DFT results

We ran r²SCAN+rVV10 and r²SCAN on Y2Se3 in Fddd and found that its dimensionless Fröhlich hole–phonon coupling constant is 1.66, its hole polaron stabilization energy is 50 meV, its hole polaron effective mass is 1.0 m₀ and its mean longitudinal optical phonon energy is 29 meV.
We ran HSE06 + spin-orbit coupling on p-type conduction in Ca₂NbO₃N in Cmc2₁ and found that its peak τ-scaled power factor σS²/τ at 300 K is 21 ×10¹⁰ W/(m K² s), its peak τ-scaled power factor σS²/τ at 600 K is 32 ×10¹⁰ W/(m K² s) and its peak τ-scaled power factor σS²/τ at 900 K is 34 ×10¹⁰ W/(m K² s).
We ran DFT (r2SCAN) on Cd₃Mg₂STe₄ in R3m and found that its lowest Γ-point phonon frequency excluding acoustic modes (imaginary reported as negative) is 23.09 cm⁻¹.
We ran r²SCANh on W2O5I2 in Fmm2 and found that its average volume per atom is 20.3 A^3/atom.
When Ca₃ScZr₂As₆ in C2/m is calculated with DFT (r2SCAN), the colour parameter L* is 70, the CIE a* is -2, the b* is 18 and the chroma C* is 18.
When RaAu2I6 in I4/mmm is calculated with SCAN+rVV10 (remark: doubtful: the cell's symmetry or starting geometry may have kept it from a lower structure), the average volume per atom is 37.5 A^3/atom.
When La₂Pt₄GaSi₃ in P4̄m2 is calculated with DFT (r2SCAN), the interband part of Im ε(ω) at a photon energy of 3 eV is 8.9 and the interband part of Im ε(ω) at a photon energy of 5 eV is 8.5.
When Li₄MnHfO₆ in C2 is calculated with r²SCAN+U, the magnetization M is 0.25 μB per atom.
We ran r²SCAN+U on SrCo₂(AsO₄)₂ in R3̄ (T = 300 K) and found that its lattice thermal conductivity (κl) along [100] is 1.4 W/m·K, its lattice thermal conductivity κl in the b direction is 1.4 W/m·K and its lattice thermal conductivity along the c axis is 1.1 W/m·K.
We ran hybrid DFT (HSE06) on SrRu2As2 in I4/mmm and found that its lowest Γ-point phonon frequency excluding acoustic modes (imaginary reported as negative) is 97.74 cm⁻¹.
We ran r²SCAN+rVV10 on NH₄HS₂O₇ in P2₁/c and found that its E_hull is 4 meV per atom, its cohesive energy (E_coh) is 3.94 eV atom⁻¹ and its ρ_calc is 2.10 g/cc.
We ran DFT (r2SCAN) on a neutral Se vacancy defect (next to 4 Co) in Co₅NiSe₈ in I4̄m2 (28-atom host supercell, chemical potentials taken from the elemental phases) (remark: doubtful: the cells may be in different spin or electronic states, so their differences needn't come from the stated change) and found that its defect formation enthalpy ΔHf is 2.01 eV.